{"compound": "V3Cr7", "space_group": "C2/m", "method": "r2SCAN", "net moment [μB/formula unit]": 1.84}
{"compound": "CeNi3In6", "space_group": "Pmmn", "method": "r2SCAN", "net moment [μB/formula unit]": 0.00}
{"compound": "Sr2InZrO6", "space_group": "P21/c", "method": "r2SCAN", "net moment [μB/formula unit]": 1.0}
{"compound": "TlMoSe2", "space_group": "P63/mmc", "method": "r2SCAN+rVV10", "net moment [μB/formula unit]": 0.00}
{"compound": "Tl6TeS2", "space_group": "P31m", "method": "vdW-DF-cx", "net moment [μB/formula unit]": 0.00}
{"compound": "CsCuMnF5", "space_group": "Imma", "method": "PBE+U", "net moment [μB/formula unit]": 4.0}
{"compound": "LiAlW2N4", "space_group": "Pnnm", "method": "r2SCAN", "net moment [μB/formula unit]": 0.00}
{"compound": "tetragonal KO2", "space_group": "I4/mmm", "method": "HSE06+D3", "remark": "in its own antiferromagnetic order", "net moment [μB/formula unit]": 0.00}
{"compound": "Pa2AsON", "space_group": "P3m1", "method": "r2SCAN", "net moment [μB/formula unit]": 0.00}
{"compound": "PtBi2", "space_group": "P63/mmc", "method": "r2SCAN", "net moment [μB/formula unit]": 0.00}
{"compound": "CrNi9Ge2", "space_group": "P4/mmm", "method": "r2SCAN", "remark": "the magnetic order is undecided", "net moment [μB/formula unit]": 1.90}
{"compound": "Cd3SnTe", "space_group": "P3m1", "method": "r2SCAN+rVV10", "net moment [μB/formula unit]": 0.00}